Calculated properties

Task: estimate the r2SCAN+rVV10 result for the (221) facet of barium bismuth oxide (Ba6Bi3O) [Cmc21] (Ba-terminated, with Ba and Ba beneath).
Answer: work function 2.34 eV

Q: What does r2SCAN meta-GGA give for ordered ScTe0.25Se0.75 [Pmmm] (remark: metallic, and in good metals electrons carry most of the heat)?
A: The bulk over shear modulus is 1.96, the longitudinal sound speed is 5.10 km/s, the transverse sound speed is 2.81 km/s, the mean sound speed is 3.13 km/s, the Debye temperature is 334 K and the minimum lattice thermal conductivity is 0.77 W/(m K).

Q: What does evGW@r2SCAN give for Y3In3Bi2O14 [C2]?
A: The computed band gap is 2.76 eV.

Q: What does r2SCAN meta-GGA give for La5Te7 [C2/m]?
A: The volume is 37.2 Å³ per atom.

Q: What does r2SCAN meta-GGA give for the Mössbauer hyperfine parameters of 197Au in La-Mg-Au-Sn compound LaMgAuSn [F-43m]?
A: The quadrupole splitting (Au) is 0.00 mm/s.

Q: What does r2SCAN meta-GGA give for CoNi3Sn2 [P-3m1] (-3.6% biaxial strain in the (0001) plane)?
A: The computed band gap is 0.00 eV.

Task: estimate the HSE06 hybrid DFT result for strontium nickel oxide (SrNi4O8) [R-3m].
Answer: net moment 0.00 μB per atom

Q: What does r2SCAN meta-GGA give for a neutral vacant Mg site (Va_Mg) in magnesium gallium oxide (Mg6GaO8) [Fm-3m] (Mg-rich growth conditions)?
A: The unrelaxed formation energy is 9.66 eV and the change of net moment is -2 μB.